crystal; symmetry; functional; remark; degree of spin polarisation of a current flowing in the best direction [%]; maximal altermagnetic spin-splitting energy [eV]; mean altermagnetic band splitting [eV]
Cu2Mg(PO4)2; P1; r2SCAN+U; not an altermagnet; 0.00; 0.00; 0.000